When Ti5Mn7H3 [P3] is calculated with r²SCAN, the density is 5.64 g/cm^3, the cohesive energy is 3.71 eV per atom and the total density of states (TDOS) at E_F is 0.56 per eV per atom.
When ZrH [Pnma] is calculated with r²SCAN, the density is 5.87 g/cm^3, the decomposition energy ΔE_d (compound minus competing phases) is 131 meV atom⁻¹, the cohesive energy is 4.37 eV per atom and the total density of states (TDOS) at E_F is 0.65 per eV per atom.